formula & symmetry & case & method & result \\
\hline
orthorhombic Na2SiN2 & Ibam, no. 72 & - & r²SCAN & electron effective mass for density of states calculations 0.39 m_0; CB effective density of states at 300 K 6.1e+18 cm^-3; energy of the next conduction band above the lowest one 3.17 eV; hole effective mass 2.1 m_0; hole density-of-states effective mass 5.3 m_0; effective density of states at the valence band edge at 300 K 3e+20 cm^-3 \\
trigonal Zr2PI2 & P-3m1, no. 164 & - & r2SCAN+rVV10 & real part of the relative permittivity at 633 nm 5.4; imaginary part of the relative permittivity at 633 nm 4.1 \\
monoclinic Ba3Cu2As4 & C2/m, no. 12 & - & r2SCAN+rVV10 & absorptive part of the interband relative permittivity at 3 eV 9.5; absorptive part of the interband relative permittivity at 5 eV 6.5 \\
rhombohedral Ti4NbS8 & R-3m, no. 166 & - & r²SCAN & ⟨V_Bader⟩(Ti) 9.1 Å³; ⟨V_Bader⟩(Nb) 12.7 Å³; ⟨V_Bader⟩(S) 23.3 Å³ \\
cubic K2PoTeO6 & Fm-3m, no. 225 & - & r²SCAN & shortest Te–O distance 1.93 angstrom; shortest Po–O distance 2.20 angstrom; shortest K–O distance 2.93 angstrom \\
hexagonal NbAu2 & P6/mmm, no. 191 & - & PBEsol+SOC & temperature coefficient of resistance (TCR) at 300 K 0.36 % per K; ρ(77 K) 2.1 uOhm cm; 8 nm wire resistivity at 300 K along the best of three axes 9.8 uOhm cm; current-weighted average electron MFP ⟨ℓ⟩ at 300 K 12 nm; Drude relaxation time at 300 K 16 fs; electronic thermal conductivity κe at 300 K estimated using the Wiedemann-Franz law 53 W/(m K) \\
orthorhombic Mg2PN3(100) covered by rhombohedral MoS2(0001) & - & - & r2SCAN+rVV10 with HSE06 band edges & valence band discontinuity ΔEv (positive if higher in the film) -0.460 eV; conduction band discontinuity ΔEc (positive if higher in the film) -4.20 eV \\
(100)-oriented orthorhombic Cu2ZnAl2 surface & Pmmn, no. 59 & 8.1 Å slab & TM & electron work function 4.59 eV \\